Simulation summary

r²SCAN+D3(BJ) run on As9Se4S2 (No. 2) (remark: doubtful: the cells may differ in a second way, such as a distortion that only some of them made, so their differences needn't come from the stated change) finished: density of states within about 0.4 eV of the Fermi level = 0.391 states/eV per atom, energy of mixing from As3Se2 and As3S2 in the R-3m structure = -6.590 meV/atom
HISS run on Zr2GaB (No. 166) finished: density of states within about 0.4 eV of the Fermi level = 0.382 states/eV per atom
HSE12s run on TaGe2 (No. 180) finished: density of states within about 0.4 eV of the Fermi level = 0.267 states/eV per atom
OFR2 run on ZrTiS2 (No. 51), 1/1 superlattice finished: density of states within about 0.4 eV of the Fermi level = 0.531 states/eV per atom
vdW-DF3-opt2 run on SrNi2Zn3 (No. 191) finished: density of states within about 0.4 eV of the Fermi level = 0.508 states/eV per atom
DFT-LDA run on Ag4Sn3Se8 (No. 166), under biaxial strain of -2.4% in the (11-20) plane finished: density of states within about 0.4 eV of the Fermi level = 0.321 states/eV per atom
DFT (PBEsol) run on Au5Ag2Cu (No. 12), neutral copper self-interstitial, 32-atom host supercell finished: density of states within about 0.4 eV of the Fermi level = 0.296 states/eV per atom
DFT-LDA run on B2 NiMn (No. 221) finished: density of states within about 0.4 eV of the Fermi level = 0.902 states/eV per atom, spin polarisation near the Fermi level = -36.21 %, largest spin moment on one atom = 3.384 μB
r2SCAN meta-GGA run on BaSrGa2Si2 (No. 25) finished: density of states within about 0.4 eV of the Fermi level = 0.377 states/eV per atom, highest zone-centre vibration of the computed cell = 362.2 cm⁻¹, energy of mixing from SrGaSi and BaGaSi in the P-6m2 structure = 10.21 meV/atom
HSE06 hybrid DFT run on rock-salt InP (Fm-3m) finished: density of states within about 0.4 eV of the Fermi level = 0.355 states/eV per atom
HSEsol run on epsilon-Ti2N finished: density of states within about 0.4 eV of the Fermi level = 0.339 states/eV per atom
HSE06 hybrid DFT run on MgCu2Zn4 (No. 139), magnesium-site indium, 1 out of 4 finished: density of states within about 0.4 eV of the Fermi level = 0.263 states/eV per atom
SCAN+rVV10 run on TaMoSe2Te2 (No. 156) finished: density of states within about 0.4 eV of the Fermi level = 0.326 states/eV per atom, spin polarisation near the Fermi level = -17.34 %
r2SCAN meta-GGA run on Ti4MoC4N (No. 166), molybdenum-site tungsten, 1 out of 4 finished: density of states within about 0.4 eV of the Fermi level = 0.318 states/eV per atom
DFT (PBEsol) run on SrPd3P (C2/m) finished: density of states within about 0.4 eV of the Fermi level = 0.409 states/eV per atom
r2SCAN meta-GGA run on Co6GaAl5 (No. 65) finished: density of states within about 0.4 eV of the Fermi level = 0.472 states/eV per atom
HSE06 hybrid DFT run on CoPd4In3 (No. 10), under biaxial strain of -0.8% in the (001) plane finished: density of states within about 0.4 eV of the Fermi level = 0.275 states/eV per atom, largest spin moment on one atom = 1.993 μB
r2SCAN meta-GGA run on Si3CGe2 (No. 44), neutral carbon self-interstitial, 30-atom host supercell finished: density of states within about 0.4 eV of the Fermi level = 0.089 states/eV per atom
r2SCAN meta-GGA run on Ni2B (I4/mcm) finished: density of states within about 0.4 eV of the Fermi level = 0.617 states/eV per atom
HSE06 hybrid DFT run on LuPd (No. 11) finished: density of states within about 0.4 eV of the Fermi level = 0.491 states/eV per atom
r2SCAN meta-GGA run on MnFe4Co2 (No. 160), cobalt-site zinc (site 1 of 2), Zn doping level: 25% finished: density of states within about 0.4 eV of the Fermi level = 0.747 states/eV per atom, spin polarisation near the Fermi level = -59.27 %, net spin moment of the cell = 34.9 μB, largest spin moment on one atom = 3.506 μB
DFT (PBEsol) run on Sc2Ni4GaGe3 (P-4m2), In substituting for Ge (4-fold site), 1 in 12 finished: density of states within about 0.4 eV of the Fermi level = 0.655 states/eV per atom
DFT (PBEsol) run on AgCuNiSn (No. 166), neutral vacant tin site (next to 2 Cu and 6 Ni), 32-atom host supercell finished: density of states within about 0.4 eV of the Fermi level = 0.439 states/eV per atom
rVV10 run on PdTeSe (No. 14), under uniaxial strain of -0.8% in the [010] direction finished: density of states within about 0.4 eV of the Fermi level = 0.574 states/eV per atom, energy relative to the unstrained cell = 0.273 meV/atom, uniaxial stress, positive in tension = -0.421 GPa